orthorhombic MgCrF7 in Imma was studied in r2SCAN+U, where its mean discharge potential against lithium with a lower cut-off of 1.5 V equals 3.61 V, its specific capacity Q for Li at potentials ≥ 1.5 V equals 640 mAh/g and its volume expansion on discharge to 1.5 V vs. Li metal equals 1 %.